[DFT-r2SCAN] LaAuZn2 [Cmcm, #63] (remark: metallic, and in good metals electrons carry most of the heat): bulk/shear modulus ratio = 3.09, vl = 3.52 km s⁻¹, shear-wave speed cs = 1.67 km s⁻¹, average elastic wave velocity vm = 1.88 km s⁻¹, T_Debye = 204 K, theoretical minimum κL = 0.51 W/mK